First-principles data

Q: What does HSE06 give for the (001) surface of Ba2La(CO3)3F (P21/m) (ending in BaF over 2 O, from the bulk band edges)?
A: The surface electron affinity is -0.94 eV.

Task: estimate the r²SCAN result for TaSc3N4 (P63/mmc, hexagonal).
Answer: magnetic moment 0.00 μB per atom

Task: estimate the r²SCAN result for AlCu4 (I4/m, tetragonal).
Answer: volume 12.0 Å³ per atom

Task: estimate the r²SCAN result for Cr6PdS8 (R-3, rhombohedral).
Answer: distance to the next valence band of its spin 0.67 eV

Q: What does HISS give for Ga2AlInAs3Sb (Cm)?
A: The electron effective mass is 0.09 electron masses.

Task: estimate the r²SCAN result for Ag3Pt (Pm-3m, cubic).
Answer: electron phonon coupling lambda 0.12, three lowest branches share of lambda 34 %, superconducting temperature 0.00 K, superconducting temperature anisotropic 0.00 K, Sommerfeld coefficient with phonon enhancement 3.4 mJ/(K² mol of formula units) and states of both spins at Fermi level 0.32 per eV per atom

Q: What does PBE give for β-thorium disilicide?
A: The formation energy is -0.62 eV per atom.
In the lab, it shows a formation enthalpy of -174.1 kJ/mol, or -0.6015 eV/atom (hexagonal, 298 K).

Task: estimate the r2SCAN+U result for FeNaCsO3 (Cmcm, orthorhombic).
Answer: mean Bader basin volume (Cs) 30.3 Å³, mean Bader basin volume (Na) 8.4 Å³, mean Bader basin volume (Fe) 7.9 Å³ and mean Bader basin volume (O) 15.0 Å³

Q: What does r2SCAN+U give for Ti4Y3O12 (Pnma, orthorhombic)?
A: The electron mass (along b) is 2.3 m_e, the electron mass (along c) is 8.4 m_e and the electron mass (along a) is 8.8 m_e.

Task: estimate the HSE06 result for TlFeVSe3 (P21/m).
Answer: calculated band gap 0.78 eV

Q: What does r²SCAN give for SnRhCa2Ge (C2/m, monoclinic)?
A: The mean Bader charge (Ca) is 1.36 e, the mean Bader charge (Rh) is -0.99 e, the mean Bader charge (Sn) is -1.31 e and the mean Bader charge (Ge) is -0.43 e.

Q: What does r2SCAN + spin-orbit coupling give for holes in wurtzite CuI (P63mc)?
A: The Seebeck coefficient at 600 K (doping 1e+18 per cm³) is 603 μV/K, the Seebeck coefficient at 600 K (doping 1e+19 per cm³) is 406 μV/K, the Seebeck coefficient at 600 K (doping 1e+20 per cm³) is 221 μV/K and the Seebeck coefficient at 600 K (doping 1e+21 per cm³) is 81 μV/K.